First-principles data

With r²SCAN with HSE06 band edges, we obtain for Zr on Y's site in YCuW2O8 (P-1) (in the growth that favours it most) (remark: further charges may be stable) a formation energy with Fermi level at valence band top (charge +2) of 0.45 eV, a formation energy with Fermi level at valence band top (charge +1) of 0.14 eV, a formation energy with Fermi level at valence band top (charge 0) of 1.83 eV and a formation energy with Fermi level at valence band top (charge -2) of 7.32 eV.

With r²SCAN+rVV10 with HSE06 band edges, we obtain for a Pr dopant on a Cd site (Pr(Cd)) in CsNiCl3-type CsCdBr₃ (in the growth limit that most favours this defect) a formation energy with Fermi level at valence band top (charge +1) of -1.89 eV, a formation energy with Fermi level at valence band top (charge 0) of 1.37 eV and a formation energy with Fermi level at valence band top (charge -1) of 4.63 eV.

With r²SCAN with HSE06 band edges, we obtain for a vanadium monovacancy (v(V)) in monoclinic TaVO₅ (P2₁/c) (4e site at (0.15, 0.74, 0.56), most favorable growth conditions for the defect) a formation energy with Fermi level at valence band top (charge +2) of 2.09 eV, a formation energy with Fermi level at valence band top (charge 0) of 6.33 eV, a formation energy with Fermi level at valence band top (charge -1) of 8.48 eV, a formation energy with Fermi level at valence band top (charge -2) of 11.55 eV and a formation energy with Fermi level at valence band top (charge -3) of 14.01 eV.

Calculations on Tb on In's site in InAlO3 (P63/mmc) (in the growth that favours it most) with r²SCAN with HSE06 band edges yield a formation energy with Fermi level at valence band top (charge 0) of 0.90 eV.

With r²SCAN with HSE06 band edges, we obtain for a F dopant on an O site (F(O)) in trigonal Sr₂CaO₃ (P-3m1) (2d (1/3, 2/3, z) with z = 0.85, growth limit where the defect's ΔH_f is lowest) a formation energy with Fermi level at valence band top (charge +1) of -3.50 eV and a formation energy with Fermi level at valence band top (charge 0) of 1.34 eV.

Calculations on a F dopant on an O site (F(O)) in zircon-type HoAsO₄ (in the growth limit that most favours this defect) with r²SCAN with HSE06 band edges yield a formation energy with Fermi level at valence band top (charge +1) of -1.80 eV, a formation energy with Fermi level at valence band top (charge 0) of 1.95 eV and a formation energy with Fermi level at valence band top (charge -1) of 5.40 eV.

With r²SCAN with HSE06 band edges, we obtain for a N dopant on an O site (N(O)) in orthorhombic ZnSe₂O₅ (Pbcn) (4c site at fractional coordinates (0, 0.43, 0.25), chemical potentials from the compound's predicted decomposition products) a formation energy with Fermi level at valence band top (charge +3) of 1.49 eV, a formation energy with Fermi level at valence band top (charge +2) of 2.32 eV, a formation energy with Fermi level at valence band top (charge 0) of 3.90 eV and a formation energy with Fermi level at valence band top (charge -1) of 5.20 eV.

Calculations on a N dopant on an O site (N(O)) in tetragonal perovskite SrHfO₃ (4a site (0, 0, 0.25), most favorable growth conditions for the defect) with r²SCAN with HSE06 band edges (remark: The perfect crystal gains by a distortion that a defect or a carrier set off in another calculation, so it is probably unstable at 0 K, and these numbers are for the undistorted form) yield a formation energy with Fermi level at valence band top (charge +3) of -2.34 eV, a formation energy with Fermi level at valence band top (charge +2) of -1.30 eV and a formation energy with Fermi level at valence band top (charge -1) of 3.79 eV.

Calculations on a Sr dopant on an Ag site (Sr(Ag)) in tetragonal LaAgOTe (P4/nmm) (in the growth limit that most favours this defect) with r²SCAN with HSE06 band edges (remark: further charges may be stable) yield a formation energy with Fermi level at valence band top (charge +1) of 1.50 eV, a formation energy with Fermi level at valence band top (charge 0) of 3.30 eV, a formation energy with Fermi level at valence band top (charge -1) of 5.00 eV, a formation energy with Fermi level at valence band top (charge -2) of 7.21 eV and a formation energy with Fermi level at valence band top (charge -3) of 9.17 eV.

Calculations on a S monovacancy (V(S)) in orthorhombic Zn₅Te₄S (Imm2) (in the growth limit that most favours this defect) with r²SCAN+rVV10 with HSE06 band edges yield a formation energy with Fermi level at valence band top (charge +2) of 0.50 eV, a formation energy with Fermi level at valence band top (charge +1) of 1.52 eV and a formation energy with Fermi level at valence band top (charge 0) of 1.64 eV.

With r²SCAN with HSE06 band edges, we obtain for As at an interstitial site (Asᵢ) in alpha-Si₃N₄ (in the growth limit that most favours this defect) (remark: further charges may be stable) a formation energy with Fermi level at valence band top (charge -3) of 19.46 eV.

Calculations on a N dopant on a S site (N(S)) in orthorhombic Cu₃NbSe₂S₂ (Cmm2) (in the growth limit that most favours this defect) with r²SCAN with HSE06 band edges (remark: further charges may be stable) yield a formation energy with Fermi level at valence band top (charge +1) of 2.95 eV and a formation energy with Fermi level at valence band top (charge -1) of 3.62 eV.

Calculations on a Li dopant on a Ca site (Li(Ca)) in orthorhombic CaIn₂S₄ (Cccm) (in the growth limit that most favours this defect) with r²SCAN with HSE06 band edges (remark: further charges may be stable) yield a formation energy with Fermi level at valence band top (charge 0) of 1.83 eV and a formation energy with Fermi level at valence band top (charge -1) of 2.35 eV.

With r²SCAN with HSE06 band edges, we obtain for H at an interstitial site (Hᵢ) in orthorhombic MgSiP₂ (Pna2₁) (in the growth limit that most favours this defect) a formation energy with Fermi level at valence band top (charge +1) of 0.20 eV, a formation energy with Fermi level at valence band top (charge 0) of 2.59 eV and a formation energy with Fermi level at valence band top (charge -1) of 3.39 eV.

Calculations on N on Se's site in Ba2TeSe2 (I4/mmm) (in the growth that favours it most) with r²SCAN+rVV10 with HSE06 band edges yield a formation energy with Fermi level at valence band top (charge +1) of 3.90 eV, a formation energy with Fermi level at valence band top (charge 0) of 4.11 eV and a formation energy with Fermi level at valence band top (charge -1) of 4.80 eV.

Calculations on Si on P's site in β-RuP4 (P-1) (site 2i at 0.21 0.7 0.88, in the growth that favours it most) with r²SCAN with HSE06 band edges yield a formation energy with Fermi level at valence band top (charge 0) of 1.61 eV and a formation energy with Fermi level at valence band top (charge -1) of 1.75 eV.

Calculations on a Cu monovacancy (V(Cu)) in tetragonal Cu₂MgGeTe₄ (I-42m) (in the growth limit that most favours this defect) with r²SCAN+rVV10 with HSE06 band edges yield a formation energy with Fermi level at valence band top (charge 0) of 0.49 eV and a formation energy with Fermi level at valence band top (charge -1) of 0.54 eV.

Calculations on a Pb monovacancy (V(Pb)) in orthorhombic Pb₅ZrTi₄O₁₅ (Cmm2) (2a site (0, 0, 0), most favorable growth conditions for the defect) with r²SCAN with HSE06 band edges yield a formation energy with Fermi level at valence band top (charge +4) of 3.71 eV, a formation energy with Fermi level at valence band top (charge +2) of 3.63 eV, a formation energy with Fermi level at valence band top (charge +1) of 4.16 eV, a formation energy with Fermi level at valence band top (charge 0) of 3.31 eV and a formation energy with Fermi level at valence band top (charge -2) of 3.56 eV.

Calculations on a F dopant on a Se site (F(Se)) in tetragonal Cu₃Ga₃SiSe₈ (P-4) (Wyckoff site 4h, x = 0.25, y = 0.25, z = 0.39, growth conditions giving the lowest defect formation energy) with r²SCAN with HSE06 band edges yield a formation energy with Fermi level at valence band top (charge +1) of 0.57 eV, a formation energy with Fermi level at valence band top (charge 0) of 1.82 eV and a formation energy with Fermi level at valence band top (charge -1) of 3.51 eV.

With r²SCAN with HSE06 band edges, we obtain for H at an interstitial site (Hᵢ) in anhydrite (CaSO₄) (Cmcm) (in the growth limit that most favours this defect) a formation energy with Fermi level at valence band top (charge +1) of -1.75 eV, a formation energy with Fermi level at valence band top (charge 0) of 3.04 eV and a formation energy with Fermi level at valence band top (charge -1) of 6.84 eV.

With r²SCAN+rVV10 with HSE06 band edges, we obtain for interstitial Hg (Hgᵢ) in monoclinic Hg(NO₃)(OH) (P2₁/c) (equilibrated with the crystal's decomposition phases) (remark: further charges may be stable) a formation energy with Fermi level at valence band top (charge +2) of -1.93 eV and a formation energy with Fermi level at valence band top (charge 0) of 2.19 eV.

Calculations on N on O's site in Sb2O3 (Pccn) (site 8e at 0.15 0.06 0.86, in the growth that favours it most) with r²SCAN with HSE06 band edges yield a formation energy with Fermi level at valence band top (charge +1) of 2.16 eV, a formation energy with Fermi level at valence band top (charge 0) of 2.74 eV and a formation energy with Fermi level at valence band top (charge -1) of 3.45 eV.

With r²SCAN+rVV10 with HSE06 band edges, we obtain for H at an interstitial site (Hᵢ) in rhombohedral Zn₃In₂Se₆ (R3) (in the growth limit that most favours this defect) a formation energy with Fermi level at valence band top (charge +1) of 0.40 eV and a formation energy with Fermi level at valence band top (charge -1) of 3.46 eV.

With r²SCAN with HSE06 band edges, we obtain for an O monovacancy (V(O)) in rhombohedral BaMg(CO₃)₂ (R-3) (in the growth limit that most favours this defect) a formation energy with Fermi level at valence band top (charge +2) of -2.32 eV, a formation energy with Fermi level at valence band top (charge +1) of -0.26 eV, a formation energy with Fermi level at valence band top (charge 0) of 2.26 eV, a formation energy with Fermi level at valence band top (charge -1) of 7.75 eV and a formation energy with Fermi level at valence band top (charge -2) of 14.06 eV.